Compound & Symmetry & System & Theory & Result \\
\hline
Sc7C5 & C2/m & (101) surface, ending in Sc over Sc and Sc & r²SCAN & work function 3.31 eV \\
Ba3In2WO9 & P-3m1 & - & r²SCAN & mean electron mass 2.40 m_e \\
Ba4Sn11RuO16(001) & P1 & - & r²SCAN & surface energy 0.37 J/m2 \\
MnPd12Au5 & C2/m & - & r²SCAN & net moment 0.37 μB/atom \\
MnNiZn6 & I4/mmm & - & MGGAC & net moment 0.00 μB/atom \\
Mg2InTaO6 & R3 & evaluated at temperature T = 300 K & r²SCAN & cubic forces at classical thermal displacements percent of harmonic 15; four phonon percent of heat carrying phonons scattering 4; tunnelling percent of conductivity 4 \\
Sc2InSn3 & I4_1/amd & - & r²SCAN & states at the Fermi level 0.41 per eV per atom \\
Ca2NiIrO6 & C2/m & - & r2SCAN+U & volume 11.4 Å³/atom \\
C12H8Cl2N2 & P2_1/c & - & r2SCAN+rVV10 shifted to the HSE06 gap & refractive index at 589 nm (along b) 1.64; refractive index at 589 nm (at 30° from c) 1.92; refractive index at 589 nm (at 14° from a) 2.44 \\
CdBeS2 & Pna2_1 & evaluated at temperature T = 600 K & r²SCAN & frequency below which heat is carried (50%) 38 cm-1; frequency below which heat is carried (90%) 84 cm-1 \\
Ta2FeIr2NiZn2 & P-4m2 & - & PBEsol & energy of formation -0.38 eV/atom \\
NaCl-type strontium monotelluride & - & - & optB88-vdW & elastic constant C33 85.4 GPa; elastic constant C44 15.2 GPa; elastic constant C66 15.2 GPa \\